Computed values

Calculations on cubic MoIr intermetallic (space group Pm3̄m) with rSCAN yield a unit cell volume of 30.63 Å³ and a number of formula units Z of 1.
Calculations on tetragonal ThCuPO (space group P4/nmm) with PBEsol yield a cell volume (Z = 2) of 121.8 Å³.
Calculations on antiperovskite La₃InN (space group Pm3̄m) with AM05 yield a unit cell volume (Z = 1) of 132.5 Å³.
Calculations on rhombohedral SnSi₃C (space group R3m) with r²SCAN yield a cell volume (hexagonal axes) of 556.5 Å³ and a number of atoms in the cell of 30.
Calculations on Hf3Ti3CoSeS (space group P-6) with r²SCAN yield a unit cell volume of 146.9 Å³, a number of atoms in the cell of 9 and a volume per atom of 16.32 Å³.
With PET-OMat-S (machine-learned potential), we obtain for orthorhombic CaZn₄Se₄Te (space group Imm2) a unit cell volume of 539.7 Å³, a number of formula units Z of 2 and a volume per atom of 26.99 Å³.
With r²SCAN+U, we obtain for MnClF2 (space group P4/mbm) a cell volume V of 138.0 Å³ and a number of formula units Z of 2.
With HSE06, we obtain for Ag3CoAl4 (space group P4/mmm) a unit cell volume of 122.2 Å³, a number of atoms in the cell of 8 and a volume per atom of 15.28 Å³.